HSE06 predicts that O6 Si2 Sn1 (space group C222, no. 21) (P2 atomic arrangement with 67% mixed pairs) (remark: doubtful: it includes the strain energy of another functional's geometry) has a ΔE relative to the C222 ordered structure (67% unlike pairs) of 16.86 meV/atom.